DFT results

Crystal	Symmetry	Theory	E_f [eV/atom]
cubic Mo3Ru	Pm-3n	DFT-r2SCAN	0.06